* L12 CrPt3, -0.75% biaxial strain in the (001) plane: WC density of states within about 0.2 eV of the Fermi level 1.220 states/eV per atom, spin polarisation near the Fermi level 57.65 %, largest spin moment on one atom 2.673 μB; vs expt.: unstrained CrPt3 (Pm-3m): ordered moment 2.22 μB (for Cr, 300 K, ordered alloy)
* LuCd4O(BO3)3 in No. 8: r2SCAN+D3 energy of formation -2.26 eV/atom
* Sr5Cd2Sb5F in No. 63: r2SCAN+rVV10 mean Bader charge (Sr) 1.44 e, mean Bader charge (Cd) 0.12 e, mean Bader charge (Sb) -1.31 e, mean Bader charge (F) -0.90 e
* TiZn2Ga in No. 123: DFT (PBEsol) lowest optical phonon at the zone centre (negative if imaginary) 145.9 cm⁻¹, resistivity from phonons at 300 K (in the basal plane) 9.435 μΩ cm, resistivity from phonons at 300 K (along c) 12.47 μΩ cm, electron-phonon coupling constant λ 0.171, electrons' mean free path at 300 K 15.05 nm
* ScZrCS in No. 186: DFT (r2SCAN) plasma frequency 3.89 eV, rms Fermi velocity 4.79 ×10⁵ m/s, resistivity times mean free path 15.8 ×10⁻¹⁶ Ω m², lowest plasma frequency 1.28 eV, highest plasma frequency 4.68 eV, resistivity times mean free path along best axis 11.0 ×10⁻¹⁶ Ω m²
* TlHBr2 in No. 140: MACE-MPA-0 (machine-learned potential) energy of formation -0.73 eV/atom
* Li5Mn3(PO4)4 in No. 6: r2SCAN+U magnetisation 0.56 T, spin polarisation at Fermi level 100 %
* melt-quenched amorphous W-B-N-Ta (37 at.% B, 5 at.% N and 5 at.% Ta, balance W): DFT (r2SCAN) (remark: a learned potential made the glass; this method failed its lab check) total thermal conductivity at 300 K 4.66 W/(m K), electronic thermal conductivity at 300 K 4.13 W/(m K), vibrational thermal conductivity at 300 K 0.52 W/(m K)
* P-3m1 ZrS2(0001) on R-3m BaGeF6(11-20): r2SCAN+rVV10 with HSE06 band edges valence offset (film less substrate) 3.98 eV, conduction offset (film less substrate) -2.91 eV
* Ca3Fe4P4 in No. 217: DFT (r2SCAN) energy above hull 56 meV/atom, cohesive energy 4.26 eV/atom, density 4.25 g/cm³
* Cr3Si-type Mo3Si(310) surface: DFT (r2SCAN) work function 4.35 eV
* In in place of Si at the interface of NiSi(010) on Si(001), 1.69×10¹⁴ per cm²: hybrid DFT (HSE06) (remark: an idealized interface; the same calculation in r2SCAN failed its lab check) energy relative to the main interface site (in place of Si, in the interior of Si) 1.24 eV, energy relative to the main interface site (in place of Si, in the third atomic layer of Si) 0.83 eV, energy relative to the main interface site (in place of Si, in the first atomic layer of Si) 0.00 eV, energy relative to the main interface site (in place of Si, in the interior of NiSi) 0.52 eV
* LaCu2Ag in No. 63: DFT (r2SCAN) nearest neighbours (Cu–Cu) 2.39 Å, nearest neighbours (Cu–Ag) 2.59 Å, nearest neighbours (La–Cu) 3.12 Å
* ZnNiTcO4 in No. 1: r2SCAN+U net moment 0.00 μB/atom
* Y3PdPt2In3 in No. 189: DFT (r2SCAN) energy of formation -1.07 eV/atom
* BiMgVO5 in No. 14, bismuth vacancy, in the growth that favours it most: r2SCAN with HSE06 band edges (remark: further charges may be stable) formation energy with Fermi level at valence band top (charge -3) 10.05 eV